HSE predicts that a random alloy of Hg0.891Mg0.109S in F-43m has a calculated band gap with SOC of 0.67 eV and a calculated band-gap bowing of 0.97 eV.
r²SCAN+rVV10 gives orthorhombic CsYbCoS3 in Cmcm, #63 a calculated band gap with SOC of 0.00 eV.
HSE gives a random solid solution of (LuxSc1−x)2Si2O7 (x = 0.75) in C2/m, #12 a calculated band gap with SOC of 6.51 eV, a calculated band-gap bowing of 0.07 eV and an optical bowing coefficient including spin–orbit interaction of 0.19 eV.
r²SCAN+rVV10 predicts that K4BiPu3S8 in R-3m has a calculated band gap with SOC of 0.73 eV.
r²SCAN predicts that triclinic Ti3VW in P-1, #2 has a calculated band gap with SOC of 0.00 eV.
r²SCAN+rVV10 predicts that trigonal Ti3Te4Se2 in P3m1, #156 has a calculated band gap with SOC of 0.00 eV.
HSE gives BiSn3Se6 in P21/m a calculated band gap with SOC of 0.00 eV.
HSE predicts that a random solid solution of TaVO5 in C2/c, #15 has a calculated band gap with SOC of 3.04 eV.
r²SCAN predicts that tetragonal ThGeSe in I4/mmm, #139 has a calculated band gap with SOC of 0.00 eV.
r²SCAN gives monoclinic La4IrO7 in C2/m, #12 a calculated band gap with SOC of 0.00 eV.
r²SCAN predicts that rhombohedral Pt6Ga8Si in R-3, #148 has a calculated band gap with SOC of 0.00 eV.
HSE predicts that monoclinic ordered Sc2Te2.5S0.5 in C2/m, #12 has a calculated band gap with SOC of 0.00 eV.